Calculated properties

Si2TeSe2 in Cc
functional: HSE06
calculated band gap: 2.09 eV

Sr2Ga2Al2TeS7 in Cm
functional: r²SCAN0
calculated band gap: 4.70 eV

Ca8Sn2Bi in C2/m
functional: r2SCAN
calculated band gap: 0.00 eV

CsY2TlSe4 in P-6m2, ε_[0001] = +0.5%, uniaxial
functional: PBEsol
calculated band gap: 1.37 eV

AlSiTe in R-3m
functional: r²SCAN+rVV10
calculated band gap: 1.14 eV

NbMoCr2C2 in P4mm
functional: r2SCAN
calculated band gap: 0.00 eV

Fe2InS2 in I4/mmm
functional: r2SCAN
calculated band gap: 0.00 eV

Ta7Mo in R-3m
functional: r2SCAN
calculated band gap: 0.00 eV

SrSi2-type barium disilicide, at a pressure of 3 GPa
functional: HSE06
calculated band gap: 0.36 eV
expt.: BaSi2 (orthorhombic) at ambient pressure: band gap 1.3 eV (polycrystal, resistivity vs temperature)

Ru2CrSn in Fm-3m
functional: HSE06
calculated band gap: 0.20 eV

NbFeNiIn in Imm2
functional: PBEsol+DMFT
calculated band gap: 0.00 eV

lead zirconate (PbZrO3) in Amm2
functional: HSE06
calculated band gap: 3.68 eV

wurtzite gallium nitride, +2.4% [1-100] uniaxial strain, lateral dimensions fixed
functional: EV93
calculated band gap: 2.02 eV
expt.: unstrained GaN (2H, P63mc): band gap 3.39 eV (300 K)

CaCu2Ge2 in I4/mmm
functional: r2SCAN
calculated band gap: 0.00 eV

Cs4TeClF in P21/m
functional: r²SCAN+rVV10
calculated band gap: 2.51 eV

NiTa3S6 in P6322
functional: HSE06
calculated band gap: 0.00 eV
expt.: band gap 0 eV (metallic, no gap)